Formula, Symmetry, Functional, Remark, Total magnetic moment per formula unit [μB]
MnPd4Zn, P2_1/m, LDA, not the ground state, 4.56
Zr2Sb, I4/mmm, r²SCAN, -, 0.00
calcium-ferrite-type CaGa2O4, Pnma, HSE06, -, 0.00
Tc2RuSi2, I4/mmm, r²SCAN, -, 0.00
ReRh2Ir2, P3m1, r²SCAN, -, 0.00
Dy-123 (Dy-123), -, r²SCAN, 4f moments left out, 0.00
Co2AgCu, Pmma, HSEsol, "doubtful: the cells may be in different spin or electronic states, so their differences needn't come from the stated change; another spin order may be lower", 3.81
HfAu2, I4/mmm, r²SCAN, -, 0.17
C4H8CuN2O4, P2_1/c, HSE06+D3, -, 1.00
Ra2Ga2Se5, Pbca, r²SCAN+rVV10, -, 0.00
CoOsTaO6, P4_2nm, r²SCAN, -, 0.00
BaCaPd4Si4, P4/nmm, r²SCAN, -, 0.00